Calculated properties

Compound & Theory & Result \\
\hline
Cmc21 Cs2Se3(010) on P-4m2 InGaP2(001) [zincblende (100)] & r2SCAN+rVV10 & work of interfacial separation 0.51 J m-2; shortest interfacial contact distance 2.52 angstrom; interface dipole potential -3.12 eV \\
Ru(0001) bonded to VN(001) & r2SCAN+rVV10 & work of separation (WoS) 2.65 J m-2; W_adh (upper limit 2 × metal surface energy) 2.65 J m-2; contact angle (CA) 100 °; interfacial spacing d 2.04 angstrom \\